Calculations on Zr<sub>3</sub>Ti<sub>3</sub>CN<sub>2</sub> in No. 157 (m/n superlattice, m = 1, n = 1) with PBEsol+DMFT yield an electronic heat capacity coefficient of 33.372 mJ/(mol K²). With r²SCAN, we obtain for Sr<sub>2</sub>Ag<sub>3</sub>Sn<sub>5</sub> in No. 72 an E_above_hull of 14 meV atom⁻¹, a cohesive energy (E<sub>coh</sub>) of 3.21 eV/atom, a density of states at the Fermi energy of 0.22 per eV per atom, an unrenormalised electronic heat capacity coefficient of 5.3 mJ/(mol K²), a crystal density of 6.84 g/cm^3 and a formation energy E<sub>f</sub> calculated with spin–orbit coupling (SOC) of -0.363 eV/atom. With PBEsol+DMFT, we obtain for Sn<sub>2</sub>TiTe<sub>2</sub>Se<sub>4</sub> in No. 12 an electronic heat capacity coefficient of 13.824 mJ/(mol K²). With r²SCAN+rVV10, we obtain for Rb2AgNbS4 in Fddd a constant-volume heat capacity at 50 K of 83.2 J/(mol K), a constant-volume heat capacity at 100 K of 131.2 J/(mol K), a constant-volume heat capacity at 200 K of 170.4 J/(mol K), a constant-volume heat capacity at 298 K of 184.0 J/(mol K), a constant-volume heat capacity at 600 K of 195.2 J/(mol K) and a constant-volume heat capacity at 1000 K of 197.6 J/(mol K).